Simulation summary

## V₂FeAgO₇ (space group P1̄, No. 2)
r2SCAN+U results
G-modulus: 37 GPa
tensile modulus: 97 GPa